First-principles data

crystal, symmetry, case, method, transition level above valence band (+3/+2) [eV], transition level below conduction band (+3/+2) [eV]
rhombohedral TeSe₂, R-3m, As_Se center, r²SCAN+rVV10 with HSE06 band edges, 0.20, 0.21